Computed values

Compound & Space group & Theory & Result \\
\hline
Ba$_{2}$FInO$_{3}$ & P4/nmm, No. 129 & r2SCAN meta-GGA & rms displacement along one axis at 0 K (Ba) 0.038 Å; rms displacement along one axis at 0 K (In) 0.033 Å; rms displacement along one axis at 0 K (O) 0.066 Å; rms displacement along one axis at 0 K (F) 0.082 Å \\
Sr2Cu2ZrSe5 & C2/m & r2SCAN meta-GGA & rms displacement along one axis at 0 K (Sr) 0.049 Å; rms displacement along one axis at 0 K (Cu) 0.052 Å; rms displacement along one axis at 0 K (Zr) 0.043 Å; rms displacement along one axis at 0 K (Se) 0.044 Å \\